DFT-HSE06 predicts that Be<sub>2</sub>GeSiP<sub>4</sub> in I-4 has a cell volume V (16 atoms) of 271.5 Å³ and a volume per atom of 16.97 Å³.